r2SCAN+rVV10 predicts that Na3Sr3BiSb2 (P-62m) has an electron effective mass of 0.21 electron masses.

r2SCAN meta-GGA gives Pt4HfCa2Ge3 (P-4m2) an absorption of a small sphere in water (400 to 700 nm) of 16 μm²/μm³ and an absorption of a small sphere in water (700 to 1350 nm) of 8.5 μm²/μm³.

r2SCAN+U predicts that MnZnPbF6 (P-31c) has a Curie Weiss temperature of 0.62 K.

r2SCAN+rVV10 predicts that TiSi(001)/LiO(10-10) (remark: this method failed a lab check: work of separation) has a work of separation of 2.34 J/m².

PBEsol+DMFT gives NiIr3La2P4 (P-4m2) (+2.4% [110]/[001] shear strain) a largest lasting moment of a d shell in the paramagnet of 0.101 μB and a largest instantaneous moment of a d shell of 0.994 μB.

r2SCAN+U gives Mn4SrO8 (C2/m) an electron mass (along a) of 0.90 m_e, an electron mass (along b) of 2.1 m_e and an electron mass (normal to the ab plane) of 11 m_e.

r2SCAN+rVV10 and r2SCAN predicts that NaMgSb (P4/nmm) has an electron Frohlich coupling of 1.02, an electron polaron binding of 22 meV, an electron polaron mass of 0.49 m_e, a hole Frohlich coupling of 1.30, a hole polaron binding of 29 meV and a hole polaron mass of 0.64 m_e.

r2SCAN meta-GGA predicts that Ru2Mn (Cmcm) has a largest atomic moment of 3.30 μB, a magnetisation of 0.00 T, a size of the spin polarisation at Fermi level of 0.00 % and a lead of parallel spins over the best other order of -174 meV per magnetic atom.

r2SCAN meta-GGA gives amorphous molybdenum-titanium-aluminum-niobium (58 at.% Mo, 16 at.% Ti, 14 at.% Al and 12 at.% Nb) (remark: a learned potential made the glass; some cells are partly ordered) a harmonic heat capacity (500 K) of 0.310 J/(g K) and a harmonic heat capacity (600 K) of 0.312 J/(g K).

HSE06 + SOC gives Bi2Pd2HfMg (I-42d) a undoped Seebeck coefficient with scattering by density of states (300 K) of 32 μV/K, a undoped Seebeck coefficient with scattering by density of states (600 K) of 31 μV/K and a undoped Seebeck coefficient with scattering by density of states (900 K) of 39 μV/K.

r2SCAN and r2SCAN+rVV10 predicts that InK6Te4Cl (P63mc) has a static dielectric constant of 7.8.

r2SCAN meta-GGA predicts that In8RhY2 (P4/mmm) has a plasma frequency of 4.80 eV, a rms Fermi velocity of 7.71 ×10⁵ m/s, a resistivity times mean free path of 17.3 ×10⁻¹⁶ Ω m², a lowest plasma frequency of 3.57 eV, a highest plasma frequency of 5.31 eV and a resistivity times mean free path along best axis of 14.4 ×10⁻¹⁶ Ω m².

r2SCAN + SOC predicts that C12H15N5O5 (P-1) has a valence spin splitting of 0.00 meV, a valence spin splitting coefficient α of 0.00 eV Å, a conduction spin splitting of 0.00 meV and a conduction spin splitting coefficient α of 0.00 eV Å.

PBEsol+DMFT predicts that ZrTi3N4 (Pmmm) has a largest lasting moment of a d shell in the paramagnet of 0.114 μB, a largest instantaneous moment of a d shell of 1.443 μB and a mass enhancement of the quasiparticles of 1.177.

r2SCAN meta-GGA gives GaFe3Si2 (P6/mmm) a largest atomic moment of 2.02 μB, a magnetisation of 0.00 T, a size of the spin polarisation at Fermi level of 0.00 % and a lead of parallel spins over the best other order of -44 meV per magnetic atom.

HSE06 hybrid DFT predicts that MgCrTiP3O12 (R3c) has a calculated least direct gap of 3.85 eV.

r2SCAN+rVV10 with HSE06 band edges gives Li on Hg's site in Cu2HgSnTe2Se2 (C2) (in the growth that favours it most) a formation energy with Fermi level in mid gap of 0.29 eV.

HISS gives HgCdS2 (R3m) (at p = 6 GPa) a lowest optical phonon at the zone centre (negative if imaginary) of 18.90 cm⁻¹.

r2SCAN+rVV10 with HSE06 band edges predicts that LaYO3(110)/As2Te3(100) has a valence offset (film less substrate) of -1.67 eV and a conduction offset (film less substrate) of 4.02 eV.

r2SCAN + SOC gives Ir4Co5 (I4/mmm) a magnetic anisotropy constant of -14.8 MJ/m³, a magnetic anisotropy energy of -2.1 meV per magnetic atom and a spin magnetisation of 1.23 T.

HSE06 hybrid DFT predicts that a Ni atom occupying a Fe lattice site in ZnAuFe (P4/nmm) (1 of 8 replaced) has a substitution energy of -0.29 eV.

r2SCAN meta-GGA gives Sn4Ag4Pr3 (Immm) an electrons per atom (filled shells, Pr 5d) of 2.2, a band centre from the Fermi level (filled shells, Pr 5d) of -2.02 eV, an electrons per atom (filled shells, Ag 4d) of 9.8, a band centre from the Fermi level (filled shells, Ag 4d) of -5.06 eV, an electrons per atom (filled shells, Sn 5s) of 1.4 and a band centre from the Fermi level (filled shells, Sn 5s) of -7.57 eV.

r2SCAN+rVV10 gives Ni4PdCo (P3m1) (uniaxially strained by -1.2% along [11-20]) a density of states within about 0.2 eV of the Fermi level of 1.123 states/eV per atom, a spin polarisation near the Fermi level of -72.65 % and a largest spin moment on one atom of 2.015 μB.

r2SCAN meta-GGA predicts that a Ta atom occupying a Nb lattice site (15-fold site) in Cu3Nb4 (Cmmm) (1 of 16 replaced) has a substitution energy of -0.03 eV.

r2SCAN with HSE06 band edges predicts that an As atom occupying a Zr lattice site in ZrHfO4 (Cmmm) (under the most favorable growth conditions for the defect) has a formation energy with Fermi level in mid gap of 1.25 eV.

r2SCAN meta-GGA gives Ag5Se2F2 (C2/m) an interband ε2 (0.5 eV) of 9.7, an interband ε2 (0.75 eV) of 12, an interband ε2 (1 eV) of 12, an interband ε2 (1.25 eV) of 4.0, an interband ε2 (1.5 eV) of 1.3 and an interband ε2 (2 eV) of 1.1.

r2SCAN shifted to the HSE06 gap gives Ag2HfB2O6 (C2/m) a refractive index at 589 nm (at 23° from c) of 1.89, a refractive index at 589 nm (along b) of 1.96 and a refractive index at 589 nm (at 11° from a) of 1.99.

r2SCAN+rVV10 predicts that PtY2Se4 (P21/m) has a density of 7.15 g/cm³, an energy above competing phases of 13 meV/atom and a cohesive energy of 5.32 eV/atom.

r2SCAN+rVV10 predicts that C4H8N6 (P21/c) has an electron density of states mass of 4.4 m_e, an effective density of conduction states at 300 K of 2.3e+20 per cm³, a distance to the next conduction band of 0.07 eV, a hole mass of 6.4 m_e, a hole density of states mass of 9.2 m_e and an effective density of valence states at 300 K of 7e+20 per cm³.

r2SCAN meta-GGA gives TiLa2MgO6 (C2/m) (uniaxially strained by +2.4% along [001]) a lowest optical phonon at the zone centre (negative if imaginary) of 74.87 cm⁻¹, a mean electronic relative permittivity of 4.861 and a long-wavelength refractive index (mean over directions) of 2.205.

r2SCAN+rVV10 predicts that SnGa2Se4 (Cccm) has a hole mass (along c) of 0.27 m_e, a hole mass (along b) of 0.40 m_e and a hole mass (along a) of 2.7 m_e.

r2SCAN meta-GGA predicts that Ba2PdCu3Sn4 (P-4m2) has a quadrupole coupling size (Pd) of 59.1 MHz and a highest NQR line (Pd) of 17.7 MHz.